DFT results

Al5RhY in P4/mmm; DFT-r2SCAN; partial DOS of Y 4d states at E_F per eV and Y atom 0.42; partial DOS of Rh 4d states at E_F per eV and Rh atom 0.24; partial DOS of Al 3p states at E_F per eV and Al atom 0.20
Ni8Si2P in C2/m; DFT-r2SCAN; partial DOS of Ni 3d states at E_F per eV and Ni atom 0.39; partial DOS of Si 3p states at E_F per eV and Si atom 0.21; partial DOS of P 3p states at E_F per eV and P atom 0.18
InPt6W in P4/mmm; DFT-r2SCAN; partial DOS of W 5d states at E_F per eV and W atom 1.52; partial DOS of Pt 5d states at E_F per eV and Pt atom 0.31; partial DOS of In 5s states at E_F per eV and In atom 0.016; partial DOS of In 5p states at E_F per eV and In atom 0.32
Ru2La3B2N3 in I4/mmm; DFT-r2SCAN; partial DOS of La 5d states at E_F per eV and La atom 0.18; partial DOS of La 4f states at E_F per eV and La atom 0.025; partial DOS of Ru 4d states at E_F per eV and Ru atom 1.01; partial DOS of B 2p states at E_F per eV and B atom 0.18; partial DOS of N 2p states at E_F per eV and N atom 0.054
HfMnSi in P-62m; DFT-r2SCAN; partial DOS of Hf 5d states at E_F per eV and Hf atom 0.43; partial DOS of Mn 3d states at E_F per eV and Mn atom 0.37; partial DOS of Si 3p states at E_F per eV and Si atom 0.19
ZnEuPH in P63mc; DFT-r2SCAN; partial DOS of Eu 5d states at E_F per eV and Eu atom 0.098; partial DOS of Eu 4f states at E_F per eV and Eu atom 0.64; partial DOS of Zn 3d states at E_F per eV and Zn atom 0.002; partial DOS of P 3p states at E_F per eV and P atom 0.036; partial DOS of H 1s states at E_F per eV and H atom 0.007
Zn2AuY2 in C2/m; DFT-r2SCAN; partial DOS of Y 4d states at E_F per eV and Y atom 1.23; partial DOS of Au 5d states at E_F per eV and Au atom 0.073; partial DOS of Zn 3d states at E_F per eV and Zn atom 0.012
SnGa3Pt4La2 in P-4m2; DFT-r2SCAN; partial DOS of Sn 5p states at E_F per eV and Sn atom 0.29
V3Hf3N in Fd-3m; DFT-r2SCAN; partial DOS of Hf 5d states at E_F per eV and Hf atom 0.55; partial DOS of V 3d states at E_F per eV and V atom 1.05; partial DOS of N 2p states at E_F per eV and N atom 0.056
AgMnHf2 in P4/mmm; DFT-r2SCAN; partial DOS of Hf 5d states at E_F per eV and Hf atom 0.69; partial DOS of Mn 3d states at E_F per eV and Mn atom 0.52; partial DOS of Ag 4d states at E_F per eV and Ag atom 0.075
ZnPt2Ce in P63/mmc; DFT-r2SCAN; partial DOS of Ce 5d states at E_F per eV and Ce atom 0.63; partial DOS of Ce 4f states at E_F per eV and Ce atom 3.18; partial DOS of Pt 5d states at E_F per eV and Pt atom 0.18; partial DOS of Zn 3d states at E_F per eV and Zn atom 0.010
Ga5CuPd in C2/c; DFT-r2SCAN; partial DOS of Pd 4d states at E_F per eV and Pd atom 0.14; partial DOS of Cu 3d states at E_F per eV and Cu atom 0.050; partial DOS of Ga 4s states at E_F per eV and Ga atom 0.057; partial DOS of Ga 4p states at E_F per eV and Ga atom 0.18
Ba2Mg15Al2 in R-3m; DFT-r2SCAN; partial DOS of Ba 5d states at E_F per eV and Ba atom 0.78; partial DOS of Al 3p states at E_F per eV and Al atom 0.29
CrV2As4 in C2/m; DFT-r2SCAN; partial DOS of V 3d states at E_F per eV and V atom 0.81; partial DOS of Cr 3d states at E_F per eV and Cr atom 0.48; partial DOS of As 4s states at E_F per eV and As atom 0.020; partial DOS of As 4p states at E_F per eV and As atom 0.17
SnGa2Au2 in P63/mmc; DFT-r2SCAN; partial DOS of Au 5d states at E_F per eV and Au atom 0.098; partial DOS of Ga 4s states at E_F per eV and Ga atom 0.12; partial DOS of Ga 4p states at E_F per eV and Ga atom 0.28; partial DOS of Sn 5s states at E_F per eV and Sn atom 0.091; partial DOS of Sn 5p states at E_F per eV and Sn atom 0.33
Sn4Ag4Sr3 in Immm; DFT-r2SCAN; partial DOS of Sr 4d states at E_F per eV and Sr atom 0.36; partial DOS of Ag 4d states at E_F per eV and Ag atom 0.075; partial DOS of Sn 5s states at E_F per eV and Sn atom 0.029; partial DOS of Sn 5p states at E_F per eV and Sn atom 0.64
TaNiZn in Pmma; DFT-r2SCAN; partial DOS of Ta 5d states at E_F per eV and Ta atom 0.73; partial DOS of Ni 3d states at E_F per eV and Ni atom 0.31; partial DOS of Zn 3d states at E_F per eV and Zn atom 0.013
YPtSn2 in P4/nmm; DFT-r2SCAN; partial DOS of Y 4d states at E_F per eV and Y atom 0.38; partial DOS of Pt 5d states at E_F per eV and Pt atom 0.16; partial DOS of Sn 5s states at E_F per eV and Sn atom 0.059; partial DOS of Sn 5p states at E_F per eV and Sn atom 0.21
SnNiMg4 in Immm; DFT-r2SCAN; partial DOS of Ni 3d states at E_F per eV and Ni atom 0.27; partial DOS of Sn 5s states at E_F per eV and Sn atom 0.024; partial DOS of Sn 5p states at E_F per eV and Sn atom 0.35
GaFe3C in R-3m; DFT-r2SCAN; partial DOS of Fe 3d states at E_F per eV and Fe atom 0.67; partial DOS of Ga 4s states at E_F per eV and Ga atom 0.006; partial DOS of Ga 4p states at E_F per eV and Ga atom 0.066; partial DOS of C 2p states at E_F per eV and C atom 0.053
Y5Ni2Al3 in Cmcm; DFT-r2SCAN; partial DOS of Y 4d states at E_F per eV and Y atom 0.92; partial DOS of Ni 3d states at E_F per eV and Ni atom 0.40; partial DOS of Al 3p states at E_F per eV and Al atom 0.42
MnNiRbS3 in P21/m; DFT-r2SCAN; partial DOS of Ni 3d states at E_F per eV and Ni atom 0.55; partial DOS of Mn 3d states at E_F per eV and Mn atom 0.066; partial DOS of S 3p states at E_F per eV and S atom 0.20
Al4Ag8Sc in I4/mmm; DFT-r2SCAN; partial DOS of Sc 3d states at E_F per eV and Sc atom 1.44; partial DOS of Ag 4d states at E_F per eV and Ag atom 0.055; partial DOS of Al 3p states at E_F per eV and Al atom 0.35
Mn5SiP2 in Immm; DFT-r2SCAN; partial DOS of Mn 3d states at E_F per eV and Mn atom 0.62; partial DOS of Si 3p states at E_F per eV and Si atom 0.26; partial DOS of P 3p states at E_F per eV and P atom 0.16
Y3CTe2 in Immm; r2SCAN+rVV10; partial DOS of Y 4d states at E_F per eV and Y atom 0.61; partial DOS of C 2p states at E_F per eV and C atom 0.085; partial DOS of Te 5s states at E_F per eV and Te atom 0.004; partial DOS of Te 5p states at E_F per eV and Te atom 0.075
SnGaAu2Ca in P4/nmm; DFT-r2SCAN; partial DOS of Ca 3d states at E_F per eV and Ca atom 0.37; partial DOS of Au 5d states at E_F per eV and Au atom 0.11; partial DOS of Ga 4s states at E_F per eV and Ga atom 0.065; partial DOS of Ga 4p states at E_F per eV and Ga atom 0.59; partial DOS of Sn 5s states at E_F per eV and Sn atom 0.12; partial DOS of Sn 5p states at E_F per eV and Sn atom 0.38
InRh4Ti3 in R-3m; DFT-r2SCAN; partial DOS of Ti 3d states at E_F per eV and Ti atom 0.76; partial DOS of Rh 4d states at E_F per eV and Rh atom 0.48; partial DOS of In 5s states at E_F per eV and In atom 0.015; partial DOS of In 5p states at E_F per eV and In atom 0.29
ScMg8 in I4/mmm; DFT-r2SCAN; partial DOS of Sc 3d states at E_F per eV and Sc atom 1.45
In2SrGeSi in P3m1; DFT-r2SCAN; partial DOS of Sr 4d states at E_F per eV and Sr atom 0.036; partial DOS of In 5s states at E_F per eV and In atom 0.027; partial DOS of In 5p states at E_F per eV and In atom 0.025; partial DOS of Ge 4s states at E_F per eV and Ge atom 0.007; partial DOS of Ge 4p states at E_F per eV and Ge atom 0.12; partial DOS of Si 3p states at E_F per eV and Si atom 0.10
Pt4RhNb in C2/m; DFT-r2SCAN; partial DOS of Nb 4d states at E_F per eV and Nb atom 0.67; partial DOS of Rh 4d states at E_F per eV and Rh atom 1.61; partial DOS of Pt 5d states at E_F per eV and Pt atom 0.60
Co3GeSi2 in P6/mmm; DFT-r2SCAN; partial DOS of Co 3d states at E_F per eV and Co atom 0.36; partial DOS of Ge 4s states at E_F per eV and Ge atom 0.008; partial DOS of Ge 4p states at E_F per eV and Ge atom 0.18; partial DOS of Si 3p states at E_F per eV and Si atom 0.17
Rh6FeTi in P4/mmm; DFT-r2SCAN; partial DOS of Ti 3d states at E_F per eV and Ti atom 0.50; partial DOS of Fe 3d states at E_F per eV and Fe atom 0.52; partial DOS of Rh 4d states at E_F per eV and Rh atom 0.69